[GFN1-xTB (tight binding)] Ge5Si (P3m1): unit cell volume (Z = 1) = 143.7 Å³
[EAM (force field)] Pd11PtAl4 (Amm2) (remark: doubtful): unit cell volume = 482.4 Å³, number of formula units Z = 2
[r²SCAN] MgPbSn2Se4 (P2/m): unit cell volume = 211.0 Å³, number of formula units Z = 1
[r²SCAN] Ag3ZnGa (C2/m): unit cell volume = 348.8 Å³, number of formula units Z = 4, volume per atom = 17.44 Å³
[PET-OMAD-S (machine-learned potential)] Sn3Si2CGe4 (Imm2): unit cell volume (20 atoms) = 444.2 Å³
[r²SCAN] Zr2Pt5Si3 (Cmc21): unit cell volume = 636.8 Å³, number of atoms in the cell = 40, volume per atom = 15.92 Å³
[r²SCAN] Te3SeO8 (C2): unit cell volume (24 atoms) = 356.0 Å³
[r²SCAN] LaPdIn (P-62m): unit cell volume (Z = 3) = 217.9 Å³
[revTPSS] UCaO4 (R-3m): unit cell volume (hexagonal axes) = 230.5 Å³, number of formula units Z = 3, volume per atom = 12.81 Å³
[SCAN+rVV10] AgIn (P63/mmc): unit cell volume = 88.68 Å³, number of atoms in the cell = 4, volume per atom = 22.17 Å³
[PBE+U] EuAuAs2 (Cmce): unit cell volume (Z = 8) = 739.8 Å³
[GFN1-xTB (tight binding)] SiGe7 (P-43m): unit cell volume = 192.2 Å³, number of formula units Z = 1
[r²SCAN] Co2Al3 (I4/mmm): unit cell volume = 121.9 Å³, number of formula units Z = 2
[GGA-PBEsol] RbKCa2Sb2 (P4mm): unit cell volume (6 atoms) = 232.4 Å³, volume per atom = 38.73 Å³
[PET-OMAD-S (machine-learned potential)] Ca6SeTeS4 (C2): unit cell volume = 581.9 Å³, number of atoms in the cell = 24
[r²SCAN] TlPt3O4 (Fm-3m): unit cell volume (Z = 8) = 908.8 Å³
[MACE-MPA-0 (machine-learned potential)] SmScO3 (Pnma): unit cell volume = 258.8 Å³, number of formula units Z = 4
[GGA-PBE] ErPdAl (P-62m): unit cell volume = 177.2 Å³, number of atoms in the cell = 9
[r²SCAN+U] MnRhZrO5 (Pbam): unit cell volume (Z = 4) = 344.0 Å³
[MACE-MPA-0 (machine-learned potential)] IrCoNiSi6 (P3m1): unit cell volume = 125.9 Å³, number of formula units Z = 1
[r²SCAN] RbAg5F8 (C2/m): unit cell volume = 429.8 Å³, number of formula units Z = 2
[PET-OMat-S (machine-learned potential)] AgSbSe2 (P3m1): unit cell volume = 125.1 Å³, number of formula units Z = 1
[GGA-PBEsol] CaPd2GaGe (P4/nmm): unit cell volume (Z = 2) = 182.8 Å³
[r²SCAN] AuAg3 (Cmcm): unit cell volume = 278.7 Å³, number of atoms in the cell = 16, volume per atom = 17.42 Å³